First-principles data

Formula	Symmetry	Case	Theory	Theoretical energy band gap [eV]	observed
Sc5Ga3N8	Pmmm	-	evGW@r²SCAN	1.88	-
GaSc3Te6	Cmc21	-	r²SCAN+rVV10	0.65	-
SnLaO2Br	I4mm	-	HSE06	3.17	-
GaAl2Sb3	P3m1	-	HSE12	1.52	-
InIrZrMg	F-43m	-	HSE06	1.13	-
Rh2O2F3	C2/c	-	r2SCAN	0.00	-
InN (indium(III) nitride)	P42/mnm	(001)-plane biaxial strain: -1.5%, cell clamped out of plane	HSE06	0.96	unstrained InN (phase not stated): band gap = 0.7 eV (typical value)
PdRb2H4	I4/mmm	-	HSE06	3.81	-
CsFeCl3·2H2O	Pcca	-	HSE06	4.04	-
Ga2Pt9Sb	P4/mmm	-	r2SCAN	0.00	-
SrBa3Sb2O9	P-3m1	-	HSE06	2.74	-
InPdNaF6	P-31c	-	HSE06	4.23	-